{"formula": "CsYGeBr6", "sg": "P312", "xc": "r2SCAN+rVV10", "cell volume V (Z = 1) [Å³]": 357.4}
{"formula": "Y4HfTi2SnO14", "sg": "C2/m", "xc": "r2SCAN meta-GGA", "volume of the unit cell (Z = 2) [Å³]": 541.1}
{"formula": "Cs7F23MgTe5", "sg": "P-1", "xc": "r2SCAN+rVV10", "unit cell volume (36 atoms) [Å³]": 734.4}
{"formula": "PtS4Sn", "sg": "P2/m", "xc": "MACE-MPA-0+D3(BJ) (machine-learned potential)", "volume of the conventional unit cell (Z = 1) [Å³]": 122.8, "volume per atom [Å³]": 20.46}
{"formula": "AgBi3Sn2", "sg": "Cc", "xc": "r2SCAN+rVV10", "unit cell volume (24 atoms) [Å³]": 878.8}
{"formula": "AlCNbZr", "sg": "P-3m1", "xc": "r2SCAN meta-GGA", "conventional cell volume [Å³]": 127.5, "number of formula units Z": 2}
{"formula": "Ga3NbSc2Zr2", "sg": "I4/m", "xc": "DFT (PBE)", "cell volume V (Z = 4) [Å³]": 620.8}
{"formula": "Ni3Ti", "sg": "I4/mmm", "xc": "DFT (PBEsol)", "unit cell volume (Z = 2) [Å³]": 90.77}
{"formula": "Ca3ScSn12", "sg": "P4/mmm", "xc": "r2SCAN meta-GGA", "volume of the conventional unit cell (16 atoms) [Å³]": 415.8}
{"formula": "Nb4S3Se5", "sg": "P3m1", "xc": "HSE06+D3(BJ)", "cell volume [Å³]": 236.7, "number of formula units Z": 1}
{"formula": "CsInSe2", "sg": "C2/c", "xc": "r2SCAN meta-GGA", "volume of the unit cell [Å³]": 615.7, "number of formula units Z": 4}
{"formula": "BeHg2ZnTe4", "sg": "R3m", "xc": "MACE-MPA-0 (machine-learned potential)", "conventional cell volume (hexagonal axes, 24 atoms) [Å³]": 752.8}
{"formula": "CdMg3Se4", "sg": "P-43m", "xc": "r2SCAN meta-GGA", "unit-cell volume [Å³]": 214.6, "number of atoms in the cell": 8}
{"formula": "AgGaSSe", "sg": "Amm2", "xc": "DFT-LDA", "unit cell volume (Z = 2) [Å³]": 157.6}
{"formula": "AlInP2", "sg": "I-42d", "xc": "HISS+SOC", "volume of the unit cell [Å³]": 360.7, "number of formula units Z": 4, "volume per atom [Å³]": 22.54}
{"formula": "Fe3Ge", "sg": "Pm-3m", "xc": "DFT (PBE)", "cell volume (4 atoms) [Å³]": 48.12}
{"formula": "FeMn2O6Ti", "sg": "R3", "xc": "r2SCAN meta-GGA", "volume of the unit cell (hexagonal axes, Z = 3) [Å³]": 307.9, "volume per atom [Å³]": 10.26}
{"formula": "Fe6GaCd", "sg": "P4/mmm", "xc": "DFT (PBEsol)", "conventional cell volume [Å³]": 98.91, "number of formula units Z": 1, "volume per atom [Å³]": 12.36}
{"formula": "Al2As2Ga2GeSe", "sg": "C2", "xc": "MACE-MPA-0+D3(BJ) (machine-learned potential)", "cell volume (16 atoms) [Å³]": 370.1}
{"formula": "NbPS", "sg": "Immm", "xc": "r2SCAN meta-GGA", "volume of the unit cell (12 atoms) [Å³]": 196.1}
{"formula": "BLi5O4", "sg": "P2_1/m", "xc": "r2SCAN+rVV10", "cell volume [Å³]": 150.6, "number of atoms in the cell": 20, "volume per atom [Å³]": 7.530}
{"formula": "AgPbF6", "sg": "P-1", "xc": "DFT (PBEsol)", "unit-cell volume [Å³]": 131.5, "number of formula units Z": 1}
{"formula": "LaO6TaTc", "sg": "C2/m", "xc": "r2SCAN meta-GGA", "cell volume V [Å³]": 487.8, "number of formula units Z": 4}
{"formula": "GaInSeTe", "sg": "R3m", "xc": "RPBE+D3", "unit-cell volume (hexagonal axes) [Å³]": 368.5, "number of formula units Z": 3, "volume per atom [Å³]": 30.71}